Computed values

Compound; Symmetry; Case; Method; Remark; Result; measured
Dy₂Ge₅Rh₃; Ibam; -; DFT (r2SCAN); metallic, and in good metals electrons carry most of the heat; "Pugh's ratio B/G 3.30; longitudinal sound velocity v_L 4.55 km s⁻¹; transverse sound velocity 2.12 km s⁻¹; average sound velocity 2.38 km s⁻¹; Debye temperature 273 K; minimum lattice thermal conductivity 0.72 W m⁻¹ K⁻¹"; -
CuMnPd₂; Fm3̄m; -; DFT (r2SCAN); -; "ε_2^inter(0.5 eV) 18; ε_2^inter(0.75 eV) 43; ε_2^inter(1 eV) 36; ε_2^inter(1.25 eV) 30; ε_2^inter(1.5 eV) 26; ε_2^inter(2 eV) 16"; -
AlC₂Hf₄In; P3̄m1; -; DFT (r2SCAN); -; volume 17.1 A^3/atom; -
AgAlMg₂Te₄; I4̄2m; (100)-plane biaxial strain: -1.5%, cell clamped out of plane; DSH; -; calculated energy gap 3.06 eV; -
AgBiS₄Sb; Imma; -; r2SCAN+rVV10; -; "principal component of the electric field gradient at the silver site 2.84 ×10²¹ V/m²; quadrupole asymmetry parameter for silver 0.31; principal component of the electric field gradient at the bismuth site 8.25 ×10²¹ V/m²; quadrupole asymmetry parameter for bismuth 0.62; Bi quadrupolar coupling constant C_Q (absolute value) 84.2 MHz; highest Bi NQR frequency 13.6 MHz"; -
AsB; F4̄3m; interstitial Cr (Crᵢ) diffusion, zinc-blende, q=+1, unpaired electrons: 5; DFT (r2SCAN); -; migration barrier in all three dimensions 1.71 eV; -
Ba5CaMg6; Immm; -; DFT (r2SCAN); -; "bare conduction-electron plasma energy E_p 2.74 eV; unscreened plasma energy (minimum over polarisation directions) 2.68 eV; lowest-energy plasmon 8.51 eV; localized surface plasmon resonance quality factor −ε_1/ε_2 at 633 nm 0.24; solar energy absorption of an opaque layer 40 %; light transmittance τ_v of a 10 nm layer 36 %"; -
pyrochlore O₇Sm₂Zr₂(111) slab; -; -; DFT (r2SCAN); may be polar; E_surf 1.64 J/m2; -
C₄₈Ga₈Li₁₉; P3̄m1; -; r2SCAN+rVV10; -; "ρ 2.76 g/cm3; formation energy ΔE_cp relative to the most competing phases 16 meV per atom; E_coh 5.77 eV per atom; electronic density of states at the Fermi level N(E_F) 0.15 per eV per atom"; -
Cs2HgPdF6; I4/mmm; -; DFT (r2SCAN); -; formation enthalpy -2.16 eV per atom; -
WSb₃C₈N₈H₂₀F₂₄; P1; -; r2SCAN+rVV10; -; "ρ 3.04 g/cm3; formation energy ΔE_cp relative to the most competing phases 143 meV per atom; E_coh 4.18 eV per atom"; -
Cu₂MnPt; I4/mmm; -; DFT (r2SCAN); -; "lattice parameter along the a axis 3.740 Å; unit-cell edge length c 7.574 Å; ρ 11.82 g/cm3; mean nearest-neighbor separation 2.644 Å"; -
double perovskite O₆Sr₂TaY; -; -; DFT (r2SCAN); -; "dν/dP of the highest-wavenumber mode 5.5 cm-1/GPa; mode Grüneisen parameter of the highest-frequency phonon 1.02; minimum mode Grüneisen parameter γ_min (ω ≥ 50 cm-1) 0.45; volumetric elastic modulus 150 GPa"; -
Co₄HfPd; F4̄3m; -; DFT (r2SCAN); -; "log-log slope of magnetic moment versus volume 0.77; B 193 GPa"; -
Ca₁₃Nb₃O₃₆Si₈; P1; -; DFT (r2SCAN); -; "elastic constant C24 1.5 GPa; elastic constant C25 1.7 GPa; elastic constant C26 2.4 GPa; elastic constant C34 -3.6 GPa; elastic constant C35 -1.4 GPa; elastic constant C36 1.6 GPa"; -
Co8Sn; I4/mmm; -; DFT (r2SCAN); -; "lattice parameter along the a axis 7.674 Å; unit-cell edge length c 3.622 Å; ρ 9.188 g/cm3; mean nearest-neighbor separation 2.411 Å; minimum nearest-neighbour distance 2.382 Å"; -
Al₂As₂CaO₇; R32; -; DFT (r2SCAN); -; "lattice vibrational free energy at 50 K 75 meV per atom; lattice vibrational free energy at 100 K 74 meV per atom; lattice vibrational free energy at 200 K 65 meV per atom; lattice vibrational free energy at 298 K 49 meV per atom; lattice vibrational free energy at 600 K -34 meV per atom; lattice vibrational free energy at 1000 K -198 meV per atom"; -
CuPS; Pnma; -; DFT (r2SCAN); -; "ħω_p 0.48 eV; root-mean-square Fermi velocity 2.24 ×10⁵ m/s; figure of merit ρ_0λ 517 ×10⁻¹⁶ Ω m²; smallest principal plasma frequency 0.29 eV; highest plasma frequency ω_p in any direction 0.73 eV; product of bulk resistivity and mean free path (ρ_0λ) along the optimal axis 249 ×10⁻¹⁶ Ω m²"; -
Ag2ZnSnSeTe3; Cm; -; DFT (PBEsol); -; "reflectivity at 589 nm 29.78 %; index of refraction at 589 nm 3.199; optical extinction coefficient at a wavelength of 589 nm 0.769; index of refraction at 193 nm 1.384; optical extinction coefficient at a wavelength of 193 nm 2.099"; -
Al₂LaPd₄Y; P6̄m2; -; DFT (r2SCAN); -; "N_5d(E_F) of La in states/(eV·La atom) 0.68; N_4f(E_F) of La in states/(eV·La atom) 0.073; N_4d(E_F) of Y in states/(eV·Y atom) 0.49; N_4d(E_F) of Pd in states/(eV·Pd atom) 0.14; N_3p(E_F) of Al in states/(eV·Al atom) 0.62"; -
K₅NpS₆; C2/m; -; hybrid DFT (HSE06); -; "calculated minimum vertical gap between the valence and conduction bands 1.83 eV; calculated E_g^SOC 1.46 eV; calculated SOC-corrected minimum direct gap 1.53 eV"; -
GeMgMn; -; slab model of the (100) surface, ~8 Å thick; DFT (LDA); -; work function 4.45 eV; -
Pd₃Pt₅; P4/mmm; -; DFT (r2SCAN); -; "absorption cross section per unit volume of a small sphere in water from 400 to 700 nm 12 μm²/μm³; absorption cross section per unit volume of a small sphere in water from 700 to 1350 nm 2.1 μm²/μm³"; -
Co₉Si₂Y; I4₁/amd; -; DFT (r2SCAN); -; "μ_0M 1.02 T; spin polarization ratio at the Fermi level -38 %"; -
AlB2-type MnB2; P6/mmm; +3.38% shear strain between [1-100] and [0001]; DFT (PBEsol); -; net magnetization 0.00 μB/atom; unstrained MnB2 (AlB2 type, P6/mmm): saturation moment per atom = 0.0833 μB (bulk magnetic measurements)
CrMgO₆Pu; P3̄1c; -; r2SCAN+U; -; "energy above the convex hull 254 meV per atom; ρ 6.99 g/cm3"; -
Al₂FeI₈; C2/m; -; r2SCAN+U+rVV10; -; effective mass m_n* for electrons 17° away from [101̄] 22 m₀; -
Bi₂CdO₆Pb; R3; N replacing O (site 1 of 2), site fraction 1/24; WC; doubtful: the cells may differ in a second way, such as a distortion that only some of them made, so their differences needn't come from the stated change; "calculated widest band gap in the vicinity of the Fermi level 1.011 eV; calculated energy separation between the highest filled and lowest empty states 0.560 eV"; -
K₄P₂O₆·4H₂O; Cc; -; DFT (r2SCAN); -; "lattice vibrational free energy at 50 K 150 meV per atom; lattice vibrational free energy at 100 K 148 meV per atom; lattice vibrational free energy at 200 K 137 meV per atom; lattice vibrational free energy at 298 K 121 meV per atom; lattice vibrational free energy at 600 K 43 meV per atom; lattice vibrational free energy at 1000 K -105 meV per atom"; -
Cs3Mg2SnCl9; P-3m1; -; r2SCAN+rVV10; -; formation enthalpy -2.12 eV per atom; -
Ba₂MnNbO₆; C2/c; -; r2SCAN+U; -; elastic constant C46 -12.2 GPa; -
Ag₂GaS₄Tl; I4̄; -; DFT (r2SCAN); -; "principal component of the electric field gradient at the thallium site -3.08 ×10²¹ V/m²; quadrupole asymmetry parameter for thallium 0.00; principal component of the electric field gradient at the gallium site 0.41 ×10²¹ V/m²; quadrupole asymmetry parameter for gallium 0.00; Ga quadrupolar coupling constant C_Q (absolute value) 1.70 MHz; highest Ga NQR frequency 0.849 MHz"; -